- HfTaNbC3 (No. 107): PBEsol bulk modulus 307 GPa